Computed values

[r2SCAN] TiVH4 (No. 166): formation energy = -0.4 eV/atom
[r²SCAN with HSE06 band edges] AgPt on amorphous ZrO2 (remark: a learned potential made the glass; doubtful): hole barrier = 3.41 eV